Simulation summary

Task: estimate the r2SCAN+rVV10 with HSE06 band edges result for Li on Mg's site in Mg2Cd3Se5 (space group I-4m2) (remark: further charges may be stable).
Answer: acceptor ionization energy (0/-) 0.40 eV and (0/-) level's depth below the conduction band minimum 1.85 eV

Task: estimate the hybrid DFT (HSE06) result for interstitial H in corundum (aluminium oxide).
Answer: (+/-) level relative to the valence band maximum 5.50 eV and (+/-) level's depth below the conduction band minimum 2.60 eV

Q: What does DD-RSH-CAM give for O vacancy in Zr2WO4(PO4)2 (space group Pbcn) (site 8d at 0.03 0.17 0.42) (remark: further charges may be stable)?
A: The (2+/0) level relative to the valence band maximum is 4.92 eV and the (2+/0) level's depth below the conduction band minimum is 2.66 eV.

Task: estimate the hybrid DFT (HSE06) result for substitutional N on the O site in BaSr2O3 (space group #71) (site 4j at 0.5 0 0.18).
Answer: (+/0) level relative to the valence band maximum 0.85 eV, donor ionization energy (+/0) 3.07 eV, acceptor ionization energy (0/-) 2.22 eV and (0/-) level's depth below the conduction band minimum 1.71 eV

Q: What does DD-RSH-CAM give for Ag on Ba's site in BaAgScSe3 (space group P21/m)?
A: The acceptor ionization energy (0/-) is 0.03 eV and the (0/-) level's depth below the conduction band minimum is 1.72 eV.

Q: What does DD-RSH-CAM give for O vacancy in Ge3O4 (space group P42/mbc) (site 8g at 0.33 0.83 0.25) (remark: further charges may be stable)?
A: The (2+/+) level relative to the valence band maximum is 1.13 eV, the (2+/+) level's depth below the conduction band minimum is 2.74 eV, the (+/0) level relative to the valence band maximum is 1.83 eV, the donor ionization energy (+/0) is 2.04 eV, the acceptor ionization energy (0/-) is 2.62 eV and the (0/-) level's depth below the conduction band minimum is 1.25 eV.

Q: What does hybrid DFT (HSE06) give for substitutional O on the N site in InGa2N3 (space group #36) (site 4a at 0 0.19 0.59)?
A: The (+/0) level relative to the valence band maximum is 2.15 eV and the donor ionization energy (+/0) is 0.02 eV.

Task: estimate the r2SCAN+rVV10 with HSE06 band edges result for Se on I's site in HfI4 (space group C2/c) (site 8f at 0.06 0.12 0.62).
Answer: (+/0) level relative to the valence band maximum 0.48 eV, donor ionization energy (+/0) 2.38 eV, acceptor ionization energy (0/-) 0.82 eV and (0/-) level's depth below the conduction band minimum 2.04 eV